ZrScSb [P4/nmm] | HSEsol | unit cell volume (6 atoms): 129.5 Å³
AuAgIn2 [Pm] | GGA-PBEsol (remark: doubtful: it relaxed to a cell whose proportions differ from the given one's by over 8%) | unit cell volume: 81.57 Å³ | number of formula units Z: 1
Cd4Se3S [P-43m] | GGA-PBEsol | unit cell volume: 218.7 Å³ | number of formula units Z: 1
B2 ScAu | rVV10 | unit cell volume: 40.02 Å³ | number of formula units Z: 1
NaLi<sub>3</sub> [Fm-3m] | GGA-PBEsol | unit cell volume: 389.5 Å³ | number of formula units Z: 4 | volume per atom: 24.34 Å³
TaMnSi [Pnma] | r²SCAN | unit cell volume (12 atoms): 166.4 Å³
WMo<sub>5</sub> [C2/m] | r²SCAN | unit cell volume: 188.9 Å³ | number of atoms in the cell: 12
CsTh<sub>2</sub>Te<sub>6</sub> [Amm2] | r2SCAN+rVV10 | unit cell volume (Z = 2): 686.7 Å³